Computed values

Formula & Space group & Method & Result \\
\hline
LaPt3P (lanthanum platinum phosphide) & P4mm & PET-MAD-S 1.6 (machine-learned potential) & unit cell volume 92.44 Å³; number of atoms in the cell 5 \\
Zr12MnCoTe4 (zirconium manganese cobalt telluride) & P-62m & SevenNet-0 (machine-learned potential) & unit cell volume 387.1 Å³; number of formula units Z 1; volume per atom 21.51 Å³ \\